CaAgSn2 [P4/mmm, No. 123] | r2SCAN meta-GGA | states at the Fermi level 0.40 per eV per atom
Zr2SSe3 [P-3m1] | HSE06 hybrid DFT (remark: doubtful: it includes the strain energy of another functional's geometry) | formation energy -1.60 eV per atom
GeTa3S6 [P63/mcm, No. 193] | r2SCAN meta-GGA | states at the Fermi level 0.25 per eV per atom
Y3NiAl3Ge2 [P-62m, No. 189] | r2SCAN meta-GGA | quadrupole coupling size (Ge) 49.6 MHz | highest NQR line (Ge) 8.27 MHz